Simulation summary

We ran DFT-LDA on C12H16Cl2AgN4O8 (P-1) and found that its volume of the unit cell is 383.8 Å³, its number of formula units Z is 1 and its volume per atom is 8.926 Å³. We ran DFT-LDA on ZrTeBrI (R3m) and found that its unit cell volume (hexagonal axes, Z = 3) is 362.7 Å³. When ordered InP0.5Sb0.5 (C2/m, no. 12) is calculated with HSE06 hybrid DFT, the cell volume (8 atoms) is 193.4 Å³. When ordered Hf0.5Zr2.5In2 (P4/mmm, no. 123) is calculated with r2SCAN meta-GGA, the unit cell volume is 222.5 Å³ and the number of atoms in the cell is 10. When tetragonal triuranium silicide is calculated with PBE0, the unit cell volume (Z = 4) is 298.2 Å³ and the volume per atom is 18.64 Å³. We ran DFT (PBE) on Ni2Cu3Al3 (P-6m2, no. 187) and found that its unit cell volume (8 atoms) is 106.9 Å³. When CaZnO2 (R3m, no. 160) is calculated with rigid-ion Morse (force field), the unit cell volume (hexagonal axes, Z = 3) is 178.8 Å³ and the volume per atom is 14.90 Å³. We ran r2SCAN+D3(BJ) on NaAuH2 (R-3m, no. 166) and found that its conventional cell volume (hexagonal axes) is 166.9 Å³, its number of atoms in the cell is 12 and its volume per atom is 13.91 Å³.